Computed values

Ru6V3Nb in P2_1/m was studied in r2SCAN, where its cell volume V equals 279.0 Å³ and its number of atoms in the cell equals 20. Within r2SCAN+rVV10, NiCaBN in P4/nmm is found to have a cell volume V (Z = 2) of 92.40 Å³ and a volume per atom of 11.55 Å³. RhThC in P4_2/mmc was studied in r2SCAN, where its cell volume V (Z = 2) equals 108.7 Å³. Ca7Li in Im-3m was studied in r2SCAN, where its cell volume V (16 atoms) equals 658.7 Å³.